Computed values

At the PBEsol+DMFT at 600 K with a fixed double counting, paramagnetic level, Ni2Pd3 [P4132] (double counting: fixed, bands: pbesol, kelvin: 600) shows a paramagnet's gap by DMFT of 0.0 eV, a mass enhancement by DMFT of 2.13, an electronic heat capacity coefficient γ by DMFT, per formula unit of 94.2 mJ/(mol K²), a paramagnet's largest lasting local moment along one axis by DMFT of 0.59 μB and a largest instantaneous local moment along one axis by DMFT of 1.06 μB.

According to r²SCAN+DMFT at 600 K with a fixed double counting, paramagnetic, Ti3MoN4 [Pm-3m] has a paramagnet's gap by DMFT of 0.0 eV, a mass enhancement by DMFT of 1.23, an electronic heat capacity coefficient γ by DMFT, per formula unit of 12.9 mJ/(mol K²), a largest instantaneous local moment along one axis by DMFT of 1.69 μB and a paramagnet's largest lasting local moment along one axis by DMFT of 0.28 μB.

At the PBEsol+DMFT at 600 K with a fixed double counting, paramagnetic level, Mg3Hf2Ni2 [Cmmm] shows a paramagnet's gap by DMFT of 0.0 eV, a mass enhancement by DMFT of 1.05, an electronic heat capacity coefficient γ by DMFT, per formula unit of 7.9 mJ/(mol K²), a largest instantaneous local moment along one axis by DMFT of 1.03 μB and a paramagnet's largest lasting local moment along one axis by DMFT of 0.04 μB.

At the r²SCAN+DMFT at 600 K with a fixed double counting, paramagnetic level, K2Ti5Se8 [Pm] (double counting: fixed, bands: r2scan, kelvin: 600) shows a paramagnet's gap by DMFT of 0.0 eV, a paramagnet's largest lasting local moment along one axis by DMFT of 0.82 μB and a largest instantaneous local moment along one axis by DMFT of 1.65 μB.